## Sn4S5Se3 (Cm)
PET-MAD-S 1.6 (machine-learned potential) results
volume of the conventional unit cell: 596.6 Å³
number of formula units Z: 2
volume per atom: 24.86 Å³

## Sr3Al2O6 (R-3)
r2SCAN results
volume of the conventional unit cell (hexagonal axes): 1521 Å³
number of atoms in the cell: 99
volume per atom: 15.36 Å³

## HgAsSb (P3m1)
PBEsol results
cell volume: 74.13 Å³
number of formula units Z: 1
volume per atom: 24.71 Å³

## B20 CoGe
optPBE-vdW results
conventional cell volume: 100.9 Å³
number of atoms in the cell: 8
volume per atom: 12.62 Å³

## WPt3 (I4/mmm)
PBEsol results
unit cell volume: 119.9 Å³
number of formula units Z: 2

## Si3Ge5 (P1)
optB86b-vdW results
unit cell volume: 163.8 Å³
number of formula units Z: 1
volume per atom: 20.48 Å³

## 1T-TiSe2 (P-3m1)
r²SCAN+D3(BJ) results
volume of the unit cell: 65.30 Å³
number of formula units Z: 1
volume per atom: 21.77 Å³

## Cd2Zn2SeS3 (Fmm2)
Stillinger-Weber (force field) results
cell volume V: 736.2 Å³
number of atoms in the cell: 32

## CuRu3 (R-3m)
PBE results
unit-cell volume (hexagonal axes): 164.1 Å³
number of formula units Z: 3

## BaCaAg2P2 (P-3m1)
PET-MAD-S 1.6 (machine-learned potential) results
unit-cell volume (6 atoms): 140.1 Å³

## Li3Sc2Ir3 (P4/mmm)
r2SCAN results
cell volume V: 122.2 Å³
number of atoms in the cell: 8

## Pb2MgSnSe2S2 (Pm)
PBEsol results
unit cell volume (24 atoms): 587.7 Å³
volume per atom: 24.49 Å³